DFT results

1. La2SrTe3 in P-3m1: r2SCAN+rVV10 nearest neighbours (La–Te) 3.19 Å, nearest neighbours (Sr–Te) 3.30 Å
2. Mo8Zr3Hf in R3m: DFT-r2SCAN resistivity times mean free path along worst axis 14.1 ×10⁻¹⁶ Ω m²